Calculated properties

| Compound | Space group | Functional | Remark | Result |
|---|---|---|---|---|
| Fe2Te4O11 | P21/c | r2SCAN+U | - | E_hull 0.0 meV/atom; density 5.39 g/cm3; formation enthalpy with spin-orbit coupling -1.306 eV per atom |
| Rb2AgLuI6 | Fm-3m | r2SCAN+rVV10 | - | E_hull 48 meV/atom; atomisation energy per atom 3.14 eV per atom; density 4.87 g/cm3; formation enthalpy with spin-orbit coupling -1.308 eV per atom |
| Sr3Mn2ZrO9 | P-3m1, No. 164 | r2SCAN+U | - | E_hull 13 meV/atom; density 5.64 g/cm3 |
| KTl2TbCl6 | P21/c | r2SCAN+rVV10 | 4f levels left out | E_hull 31 meV/atom; density 4.47 g/cm3; formation enthalpy with spin-orbit coupling -2.019 eV per atom |
| Ra3Rh(CN)3 | P63/m, No. 176 | r²SCAN | - | E_hull 0.0 meV/atom; atomisation energy per atom 5.34 eV per atom; density 6.12 g/cm3; formation enthalpy with spin-orbit coupling -0.635 eV per atom |
| Fr2Bi2O5 | P1, No. 1 | r²SCAN | - | E_hull 5 meV/atom; density 7.27 g/cm3; formation enthalpy with spin-orbit coupling -1.195 eV per atom |
| LiTl2Br3 | Pnma, No. 62 | r2SCAN+rVV10 | - | E_hull 17 meV/atom; atomisation energy per atom 2.99 eV per atom; density 5.95 g/cm3; formation enthalpy with spin-orbit coupling -1.139 eV per atom |
| Tl6In3Br14 | P3, No. 143 | r2SCAN+rVV10 | - | E_hull 45 meV/atom; atomisation energy per atom 2.80 eV per atom; density 5.72 g/cm3; formation enthalpy with spin-orbit coupling -0.896 eV per atom |
| NaInPu2Cl8 | P2/m, No. 10 | r2SCAN+U | - | E_hull 61 meV/atom; density 3.97 g/cm3 |
| RbHoSnI6 | P312, No. 149 | r2SCAN+rVV10 | 4f levels left out | E_hull 32 meV/atom; density 4.51 g/cm3; formation enthalpy with spin-orbit coupling -1.234 eV per atom |
| Ba2Cu2NpSe5 | C2/m | r2SCAN+rVV10 | - | E_hull 0.0 meV/atom; atomisation energy per atom 4.70 eV per atom; density 6.67 g/cm3; formation enthalpy with spin-orbit coupling -1.576 eV per atom |
| Na2AuF8 | C2/m, No. 12 | r²SCAN | - | E_hull 35 meV/atom; atomisation energy per atom 2.84 eV per atom; density 4.27 g/cm3; formation enthalpy with spin-orbit coupling -1.716 eV per atom |
| C3H9Al3NO14P3 | Cc, No. 9 | r2SCAN+rVV10 | - | E_hull 67 meV/atom; atomisation energy per atom 5.15 eV per atom; density 2.22 g/cm3 |
| Fr2LiLuI6 | Fm-3m, No. 225 | r2SCAN+rVV10 | - | E_hull 0.0 meV/atom; density 5.59 g/cm3; formation enthalpy with spin-orbit coupling -1.606 eV per atom |
| La2H4Se | R-3m, No. 166 | r²SCAN | - | E_hull 0.0 meV/atom; atomisation energy per atom 3.98 eV per atom; density 5.55 g/cm3 |
| Li2PbCl4 | I-42d, No. 122 | r²SCAN | - | E_hull 38 meV/atom; atomisation energy per atom 3.34 eV per atom; density 3.68 g/cm3; formation enthalpy with spin-orbit coupling -1.698 eV per atom |
| Sr3Te4O11 | P-1 | r²SCAN | - | E_hull 0.0 meV/atom; atomisation energy per atom 4.50 eV per atom; density 5.22 g/cm3; formation enthalpy with spin-orbit coupling -1.951 eV per atom |
| Sr6In2ON | Fm-3m | r2SCAN+rVV10 | - | E_hull 0.0 meV/atom; atomisation energy per atom 3.55 eV per atom; density 4.59 g/cm3 |
| Li2PuO4 | Pnma, No. 62 | r2SCAN+U | - | E_hull 14 meV/atom; density 6.71 g/cm3 |
| SrBiCoRuO6 | Pc, No. 7 | r2SCAN+U | - | E_hull 10 meV/atom; density 7.40 g/cm3; formation enthalpy with spin-orbit coupling -1.700 eV per atom |
| NaCmI4 | P-1 | r2SCAN+rVV10 | - | E_hull 37 meV/atom; atomisation energy per atom 3.32 eV per atom; density 5.73 g/cm3; total magnetization 0.00 μB per formula unit; formation enthalpy with spin-orbit coupling -1.447 eV per atom |
| Tl2Ti2O5 | C2/m, No. 12 | r²SCAN | - | E_hull 38 meV/atom; atomisation energy per atom 5.54 eV per atom; density 6.65 g/cm3; formation enthalpy with spin-orbit coupling -2.423 eV per atom |
| C8H9NO4S | P-1, No. 2 | r2SCAN+rVV10 | - | E_hull 206 meV/atom; atomisation energy per atom 4.82 eV per atom; density 1.60 g/cm3 |
| AgZn3F8 | Cm, No. 8 | r²SCAN | - | E_hull 94 meV/atom; atomisation energy per atom 3.37 eV per atom; density 4.74 g/cm3 |